{"formula": "Zr2La2O5Se2", "sg": "I4/mmm, #139", "case": "n-type conduction", "xc": "HSE06 with spin–orbit coupling", "S at carrier concentration 1e+18 cm⁻³ and T = 900 K [uV/K]": -638, "S at carrier concentration 1e+19 cm⁻³ and T = 900 K [uV/K]": -440, "S at carrier concentration 1e+20 cm⁻³ and T = 900 K [uV/K]": -251, "S at carrier concentration 1e+21 cm⁻³ and T = 900 K [uV/K]": -90}
{"formula": "Ag2Mn", "sg": "P4/nmm, #129", "xc": "r2SCAN meta-GGA", "ΔHf [eV per atom]": 0.04}
{"formula": "ordered Sc0.25In0.25Al0.5N", "sg": "C2/m, #12", "xc": "PET-OMat-S (machine-learned potential)", "lowest zone-center optical phonon frequency (negative if imaginary) [cm^-1]": 162.7, "average lattice thermal conductivity at room temperature [W/m·K]": 9.899, "κl,avg (300 K, no isotope scattering) [W/m·K]": 9.905}
{"formula": "Mn2BaAsP", "sg": "I4mm, #107", "case": "at 600 K", "xc": "r2SCAN meta-GGA", "cutoff frequency for 50% of the phonon heat transport in 100 nm grains [cm^-1]": 65, "cutoff frequency for 90% of the phonon heat transport in 100 nm grains [cm^-1]": 158}
{"formula": "Ba4PdPt", "sg": "C2/m", "xc": "r2SCAN+rVV10", "distance between the nearest barium and platinum atoms [Å]": 3.11, "distance between the nearest barium and palladium atoms [Å]": 3.14}
{"formula": "Mn6N", "sg": "C2/m, #12", "case": "neutral manganese vacancy (VMn), 28-atom cell", "xc": "r2SCAN meta-GGA", "remark": "doubtful", "maximum host-atom displacement [Å]": 0.257}
{"formula": "TiZnBi2O6", "sg": "Amm2, #38", "xc": "r2SCAN shifted to the HSE06 gap", "n(0)": 2.22, "ε∞": 4.93, "RI at 589 nm": 2.29, "birefringence in the long-wavelength limit": 0.182, "birefringence Δn at 589 nm": 0.202, "Vd": 23}
{"formula": "AuNi6Sc12", "sg": "Im-3, #204", "xc": "r2SCAN meta-GGA", "Js [T]": 0.096, "DOS spin polarization at EF [%]": -32}
{"formula": "Pd2YCaP2", "sg": "P-3m1, #164", "xc": "r2SCAN meta-GGA", "ΔHf [eV per atom]": -1.28}
{"formula": "BaSnO3(100) covered by cubic PbTiO3(100)", "xc": "r2SCAN+rVV10 with HSE06 band edges", "valence-band edge of PbTiO3 above that of BaSnO3 [eV]": 0.970, "conduction-band edge of PbTiO3 above that of BaSnO3 [eV]": 1.09}
{"formula": "LiGa(111) on top of hexagonal Co(0001)", "xc": "r2SCAN+rVV10", "work of separation (WoS) [J/m²]": 1.98, "shortest film–substrate distance [Å]": 2.45, "interfacial contact potential [eV]": -2.07}
{"formula": "CdSr2AsP", "sg": "Cmc21, #36", "xc": "r2SCAN+rVV10", "principal component of the electric field gradient at the cadmium site [×10²¹ V/m²]": -5.80, "EFG asymmetry parameter η at the Cd site": 0.89, "principal component of the electric field gradient at the arsenic site [×10²¹ V/m²]": 13.0, "EFG asymmetry parameter η at the As site": 0.99, "magnitude of the As quadrupole coupling constant [MHz]": 97.6, "highest As NQR frequency [MHz]": 56.2}
{"formula": "RuNbSb half-Heusler", "xc": "r2SCAN meta-GGA", "electron polaron coupling constant α": 0.227, "binding energy of the electron polaron [meV]": 8.3, "electron polaron effective mass [m_0]": 0.32, "Frohlich coupling strength for holes": 0.334, "hole polaron stabilization energy [meV]": 12, "hole polaron effective mass [m_0]": 0.74}
{"formula": "VCuF6", "sg": "P-1, #2", "xc": "r2SCAN meta-GGA", "ΔHf [eV per atom]": -2.66}
{"formula": "FeSi", "sg": "P6/mmm, #191", "xc": "MACE-MPA-0 (machine-learned potential)", "cell volume per atom [Å³ per atom]": 13.2}
{"formula": "(110) TcZr surface", "sg": "Pm-3m, #221", "xc": "RPBE", "Ead of C using RPBE [eV]": 0.481, "DFT-RPBE CH3 adsorption energy [eV]": 0.15, "ΔE_C* − ΔE_CH3* from RPBE [eV]": 0.33}